{"formula": "Bi2MnBr8", "sg": "C2/m", "xc": "r²SCAN+U+rVV10", "mh* (∥ b) [mₑ]": 0.74, "hole effective mass along c [mₑ]": 12}
{"formula": "La4C7", "sg": "P21/c", "xc": "r2SCAN meta-GGA", "C44 [GPa]": 30.6, "C55 [GPa]": 45.6, "C66 [GPa]": 41.8, "C15 [GPa]": 4.9, "C25 [GPa]": 11.7, "C35 [GPa]": -8.0}
{"formula": "CsKThF6", "sg": "P-31c", "xc": "r2SCAN meta-GGA", "formation enthalpy [eV atom⁻¹]": -3.76}
{"formula": "CaZn2Al2", "sg": "I4/mmm", "xc": "DFT (PBEsol)", "resistivity ρ at 300 K [μΩ cm]": 8.3}
{"formula": "CdIrF6", "sg": "R-3", "xc": "DFT (PBEsol)", "lowest optical-branch frequency at the BZ center (negative for an imaginary mode) [cm⁻¹]": 106.0}
{"formula": "CaBi2O6", "sg": "P-31m", "case": "biaxially strained by +1% in the (10-10) plane, cell otherwise fixed", "xc": "MN15", "theoretical band gap Eg [eV]": 4.32}
{"formula": "zircon (ZrSiO4)", "case": "pair made of an aluminum-for-silicon substitution and an yttrium-for-zirconium substitution", "xc": "r2SCAN meta-GGA", "transition level ε(1-/2-) measured from the VBM [eV]": 0.46}
{"formula": "In4Al4NAs7", "sg": "R3m", "case": "under 3 GPa", "xc": "DFT (PBEsol)", "lowest optical-branch frequency at the BZ center (negative for an imaginary mode) [cm⁻¹]": 24.30}
{"formula": "Sr3Ca7", "sg": "C2/m", "xc": "r2SCAN meta-GGA", "B/G ratio": 2.10, "speed of longitudinal sound waves [km s⁻¹]": 3.63, "transverse acoustic velocity [km s⁻¹]": 1.96, "average speed of sound [km s⁻¹]": 2.18, "Debye temperature (ΘD) [K]": 180, "minimum lattice contribution to the thermal conductivity [W m-1 K-1]": 0.32}
{"formula": "BaSi2", "sg": "I41/amd", "xc": "r²SCAN+rVV10", "magnetic moment per atom [μB per atom]": 0.00}
{"formula": "In3Al2P3Sb2", "sg": "R3m", "xc": "PET-OMat-S (machine-learned potential)", "bulk modulus B0 [GPa]": 52}
{"formula": "Ta3V3Rh2", "sg": "Pmm2", "xc": "r2SCAN meta-GGA", "unscreened Drude plasma energy [eV]": 3.48, "minimum Drude plasma frequency over polarization directions [eV]": 3.37, "lowest plasmon energy ħω_pl [eV]": 10.58, "localized surface plasmon resonance quality factor −ε1/ε2 at 633 nm": 0.16, "solar-weighted absorptance of an optically thick sample [%]": 33, "visible light transmittance of a 10 nm film [%]": 11}